Calculated properties

* Pb₃S₂Se (space group C2/m, No. 12): PBE conventional cell volume 672.7 Å³, number of formula units Z 4, volume per atom 28.03 Å³
* InAl2BSb4 (space group P3m1): PBE conventional cell volume 229.6 Å³, number of atoms in the cell 8, volume per atom 28.71 Å³
* Mo₂Ir₃B₅ (space group Imm2, No. 44): r2SCAN conventional cell volume (20 atoms) 212.0 Å³, volume per atom 10.60 Å³
* Si₂GeSn (space group Pm, No. 6): r2SCAN conventional cell volume 193.4 Å³, number of formula units Z 2